{"formula": "ZrMoMn", "sg": "#63", "xc": "time-dependent r2SCAN", "main peak of electron energy loss by TDDFT [eV]": 20.2}
{"formula": "PtSiSb", "sg": "Pbca", "xc": "time-dependent r2SCAN", "main peak of electron energy loss by TDDFT [eV]": 19.2}